* KLi₃F₄ (No. 221): HSE06@PBE computed VBM–CBM gap 8.09 eV